Simulation summary

DFT-LDA run on CmCl3 in P63/m finished: attenuation length at a wavelength of 30.4 nm from time-dependent DFT = 36.7 nm, attenuation length at a wavelength of 58.4 nm from time-dependent DFT = 10.6 nm, TD-DFT reflectivity R at λ = 30.4 nm = 0.57 %, TD-DFT reflectivity R at λ = 58.4 nm = 7.5 %, attenuation length at λ = 30.4 nm normalized to its value at λ = 58.4 nm = 3.5
DFT-LDA run on magnesium hydroxychloride in R3m finished: attenuation length at a wavelength of 30.4 nm from time-dependent DFT = 52.5 nm, attenuation length at a wavelength of 58.4 nm from time-dependent DFT = 12.2 nm, TD-DFT reflectivity R at λ = 30.4 nm = 0.29 %, TD-DFT reflectivity R at λ = 58.4 nm = 8.1 %, attenuation length at λ = 30.4 nm normalized to its value at λ = 58.4 nm = 4.3
r2SCAN meta-GGA run on Al3Li2O4N in R-3m finished: attenuation length at a wavelength of 30.4 nm from time-dependent DFT = 23.9 nm, attenuation length at a wavelength of 58.4 nm from time-dependent DFT = 4.8 nm, TD-DFT reflectivity R at λ = 30.4 nm = 1.04 %, TD-DFT reflectivity R at λ = 58.4 nm = 34.3 %
r2SCAN meta-GGA run on lithium metathioborate in I-42d finished: attenuation length at a wavelength of 30.4 nm from time-dependent DFT = 201.0 nm, attenuation length at a wavelength of 58.4 nm from time-dependent DFT = 13.6 nm, TD-DFT reflectivity R at λ = 30.4 nm = 0.32 %, TD-DFT reflectivity R at λ = 58.4 nm = 15.9 %, attenuation length at λ = 30.4 nm normalized to its value at λ = 58.4 nm = 14.8
DFT-LDA run on GdLiCl4 in I4_1/a finished: attenuation length at a wavelength of 30.4 nm from time-dependent DFT = 59.8 nm, attenuation length at a wavelength of 58.4 nm from time-dependent DFT = 11.3 nm, TD-DFT reflectivity R at λ = 30.4 nm = 0.49 %, TD-DFT reflectivity R at λ = 58.4 nm = 8.5 %, attenuation length at λ = 30.4 nm normalized to its value at λ = 58.4 nm = 5.3
DFT-LDA run on CrK2Cl6 in I4/mmm finished: attenuation length at a wavelength of 30.4 nm from time-dependent DFT = 82.0 nm, attenuation length at a wavelength of 58.4 nm from time-dependent DFT = 9.3 nm, TD-DFT reflectivity R at λ = 30.4 nm = 0.52 %, TD-DFT reflectivity R at λ = 58.4 nm = 8.9 %, attenuation length at λ = 30.4 nm normalized to its value at λ = 58.4 nm = 8.8
DFT-LDA run on Li2MgPH in P4/mbm finished: attenuation length at a wavelength of 30.4 nm from time-dependent DFT = 511.6 nm, attenuation length at a wavelength of 58.4 nm from time-dependent DFT = 58.9 nm, TD-DFT reflectivity R at λ = 30.4 nm = 0.04 %, TD-DFT reflectivity R at λ = 58.4 nm = 3.0 %, attenuation length at λ = 30.4 nm normalized to its value at λ = 58.4 nm = 8.7
DFT-LDA run on Pt4Ir5B in R3m finished: attenuation length at a wavelength of 30.4 nm from time-dependent DFT = 11.3 nm, attenuation length at a wavelength of 58.4 nm from time-dependent DFT = 3.8 nm, TD-DFT reflectivity R at λ = 30.4 nm = 2.87 %, TD-DFT reflectivity R at λ = 58.4 nm = 31.1 %
DFT-LDA run on CoCu2SiS4 in I-42m finished: attenuation length at a wavelength of 30.4 nm from time-dependent DFT = 55.7 nm, attenuation length at a wavelength of 58.4 nm from time-dependent DFT = 13.5 nm, TD-DFT reflectivity R at λ = 30.4 nm = 0.27 %, TD-DFT reflectivity R at λ = 58.4 nm = 11.4 %, attenuation length at λ = 30.4 nm normalized to its value at λ = 58.4 nm = 4.1
DFT-LDA run on cesium aluminum hydride in I4_1/amd finished: attenuation length at a wavelength of 30.4 nm from time-dependent DFT = 157.8 nm, attenuation length at a wavelength of 58.4 nm from time-dependent DFT = 20.7 nm, TD-DFT reflectivity R at λ = 30.4 nm = 0.17 %, TD-DFT reflectivity R at λ = 58.4 nm = 3.7 %, attenuation length at λ = 30.4 nm normalized to its value at λ = 58.4 nm = 7.6
DFT-LDA run on Ru2WB5 in P-6m2 finished: attenuation length at a wavelength of 30.4 nm from time-dependent DFT = 23.3 nm, attenuation length at a wavelength of 58.4 nm from time-dependent DFT = 5.4 nm, TD-DFT reflectivity R at λ = 30.4 nm = 0.94 %, TD-DFT reflectivity R at λ = 58.4 nm = 41.9 %